orthorhombic LaGaO3(001) on top of monoclinic La2Si2O7(011)
functional: r2SCAN+rVV10 with HSE06 band edges
VBO (LaGaO3 relative to La2Si2O7): 0.11 eV
CBO (LaGaO3 relative to La2Si2O7): -1.33 eV

tetragonal CdAs2(110) on top of monoclinic SrAl4O7(100)
functional: r2SCAN+rVV10 with HSE06 band edges
VBO (CdAs2 relative to SrAl4O7): 3.66 eV
CBO (CdAs2 relative to SrAl4O7): -1.02 eV

monoclinic XeF4(10-2) on top of cubic MgAl2O4(110)
functional: r2SCAN+rVV10 with HSE06 band edges
VBO (XeF4 relative to MgAl2O4): -0.374 eV
CBO (XeF4 relative to MgAl2O4): -3.00 eV

monoclinic Ba3As14(011) on top of hexagonal CdS(10-10)
functional: r2SCAN+rVV10 with HSE06 band edges
VBO (Ba3As14 relative to CdS): 1.38 eV
CBO (Ba3As14 relative to CdS): 0.95 eV

orthorhombic Ge2ON2(100) on top of SiO2(101) (P41212), coincidence cell 2
functional: r2SCAN+rVV10 with HSE06 band edges
VBO (Ge2ON2 relative to SiO2): 0.718 eV
CBO (Ge2ON2 relative to SiO2): -2.38 eV

cubic GaP(110) on top of tetragonal ZnSiAs2(110)
functional: HSE06
remark: not checked against measurements
VBO (GaP relative to ZnSiAs2): -0.39 eV
CBO (GaP relative to ZnSiAs2): 0.13 eV

hexagonal BN(0001) on top of rhombohedral CdCN2(01-12)
functional: r2SCAN+rVV10 with HSE06 band edges
VBO (BN relative to CdCN2): -0.91 eV
CBO (BN relative to CdCN2): 1.01 eV

tetragonal SrHCl(001) on top of TiO2(100) (P42/mnm)
functional: r2SCAN+rVV10 with HSE06 band edges
VBO (SrHCl relative to TiO2): 1.54 eV
CBO (SrHCl relative to TiO2): 3.20 eV

rhombohedral Al4C3(0001) on top of monoclinic Bi2O3(010)
functional: r2SCAN+rVV10 with HSE06 band edges
VBO (Al4C3 relative to Bi2O3): 1.21 eV

cubic CaS(100) on top of anti-Ruddlesden-Popper Ca4P2O(001)
functional: r2SCAN+rVV10 with HSE06 band edges
VBO (CaS relative to Ca4P2O): -1.50 eV
CBO (CaS relative to Ca4P2O): -0.136 eV

tetragonal YPO4(100) on top of trigonal TiS2(0001)
functional: r2SCAN+rVV10 with HSE06 band edges
VBO (YPO4 relative to TiS2): -2.45 eV
CBO (YPO4 relative to TiS2): 4.81 eV

cubic SrTiO3(100) on top of tetragonal Hg2GeSe4(001)
functional: r2SCAN+rVV10 with HSE06 band edges
VBO (SrTiO3 relative to Hg2GeSe4): -1.05 eV
CBO (SrTiO3 relative to Hg2GeSe4): 1.17 eV